First-principles data

formula, symmetry, method, heat capacity at 50 K and constant volume [J/(mol K)], heat capacity at 100 K and constant volume [J/(mol K)], heat capacity at 200 K and constant volume [J/(mol K)], heat capacity at 298 K and constant volume [J/(mol K)], heat capacity at 600 K and constant volume [J/(mol K)], heat capacity at 1000 K and constant volume [J/(mol K)]
zinc iron chromium oxide Zn2FeCr3O8, #166, r2SCAN+U, 22, 81, 193, 258, 322, 339
mercury vanadium oxide HgVO3, #2, r2SCAN+rVV10, 28.0, 51.0, 79.5, 95.5, 114.5, 120.5
alpha-RuP4, P21/c, r²SCAN, 8.0, 36.0, 80.0, 100.0, 117.5, 122.0
NaMnP, P4/nmm, r²SCAN, 14.7, 41.4, 63.0, 69.0, 73.2, 74.4